compound	symmetry	functional	remark	result
Ti3NbPd2	P4/mmm	GAM	-	conventional cell volume (6 atoms) 99.92 Å³
CdHg₂SeTe₂	P3m1	PBEsol	-	conventional cell volume 195.5 Å³; number of formula units Z 1
In₃GaAs₄	Pmm2	PBEsol	-	conventional cell volume 214.0 Å³; number of formula units Z 1
ZrTi3Au4Al4	C2/m	PBEsol	-	conventional cell volume (24 atoms) 394.8 Å³
Na₅NbS₄Cl₂	Amm2	r²SCAN+rVV10	-	conventional cell volume 596.6 Å³; number of formula units Z 2
Ag3BiMg2O6	R-3c	r²SCAN	-	conventional cell volume (hexagonal axes, 72 atoms) 974.9 Å³
BaFeRhO₆	P312	r²SCAN	doubtful	conventional cell volume 127.8 Å³; number of formula units Z 1
LiGeBO₄	R3̄	r²SCAN+rVV10	-	conventional cell volume (hexagonal axes) 1240 Å³; number of formula units Z 18; volume per atom 9.840 Å³
Ag8Ge	I4/mmm	PBEsol	-	conventional cell volume (18 atoms) 300.5 Å³; volume per atom 16.69 Å³
Hf₃Si₃N₈	R3̄m	r²SCAN+rVV10	-	conventional cell volume (hexagonal axes, 42 atoms) 447.8 Å³
scheelite-type rubidium pertechnetate	I4₁/a	r²SCAN	-	conventional cell volume 448.3 Å³; number of atoms in the cell 24; volume per atom 18.68 Å³
Sr₂LiO₂Br	R3̄m	r²SCAN	-	conventional cell volume (hexagonal axes, 18 atoms) 396.3 Å³
MnFe2Co	P4mm	PBE	-	conventional cell volume 45.79 Å³; number of formula units Z 1
LiNi₂IO₆	R3	r²SCAN	-	conventional cell volume (hexagonal axes) 312.7 Å³; number of formula units Z 3
Fe₆Al₃VSi₂	Cmmm	MACE-MPA-0 (machine-learned potential)	-	conventional cell volume (24 atoms) 268.8 Å³; volume per atom 11.20 Å³
LaCrCl₆	Fm3̄m	r²SCAN+rVV10	-	conventional cell volume (Z = 4) 1060 Å³; volume per atom 33.13 Å³
AuGeTe	P213	r²SCAN+rVV10	-	conventional cell volume 277.6 Å³; number of atoms in the cell 12
MgPd₅Hg₂	I4/mmm	HSE06	-	conventional cell volume (16 atoms) 262.7 Å³
beryllium telluride	F4̄3m	r²SCAN+rVV10	-	conventional cell volume 180.1 Å³; number of atoms in the cell 8; volume per atom 22.51 Å³
NiF3	R-3	r²SCAN	-	conventional cell volume (hexagonal axes, 24 atoms) 253.9 Å³
RbScCl₃	Pnma	HSEsol	-	conventional cell volume (20 atoms) 529.6 Å³
Fr₃SnBr₅	C2/c	r²SCAN+rVV10	-	conventional cell volume (108 atoms) 4631 Å³; volume per atom 42.88 Å³
NaLiHSiB3O8	P21/c	SCAN	-	conventional cell volume (60 atoms) 585.0 Å³
Ru₂Pt	P3̄m1	r²SCAN	-	conventional cell volume (Z = 2) 84.90 Å³; volume per atom 14.15 Å³
Rh2Ni2AsP	P4mm	HSE06	-	conventional cell volume 73.42 Å³; number of atoms in the cell 6; volume per atom 12.24 Å³
SrLa2Hg3	P4/mmm	r²SCAN	-	conventional cell volume (6 atoms) 181.6 Å³
In6Pb	R-3	r²SCAN	-	conventional cell volume (hexagonal axes, 21 atoms) 573.9 Å³
orthorhombic ditungsten carbide	-	r²SCAN	-	conventional cell volume 149.3 Å³; number of atoms in the cell 12
AcNpO4(OH)2	P-1	r²SCAN	-	conventional cell volume (10 atoms) 138.0 Å³
Al₄CN₂O	I4̄2m	r²SCAN	-	conventional cell volume 172.4 Å³; number of atoms in the cell 16
CsMgBiH₆	P3m1	PBEsol	-	conventional cell volume 164.2 Å³; number of formula units Z 1
D024 TiPd₃	-	PET-OMat (a learned potential that was trained on PBE), at its own relaxed structure and not DFT's	-	conventional cell volume (Z = 4) 241.6 Å³